First-principles data

r2SCAN predicts that BaSc2Sn3 in C2/m, No. 12 (remark: the magnetic order is undecided) has a highest magnetic moment on any atom of 0.20 μ_B, a saturation magnetization of 0.00 T, a Fermi-level spin polarization magnitude of 0.00 % and an energy change from FM to the most stable non-FM ordering of -1 meV per magnetic atom.

r2SCAN+rVV10 with HSE06 band edges predicts that the P42/m PdS(101)/Fd-3m Si(110) heterojunction, coincidence cell 2 has an E_v(PdS) - E_v(Si) of -0.451 eV and an E_c(PdS) - E_c(Si) of -0.685 eV.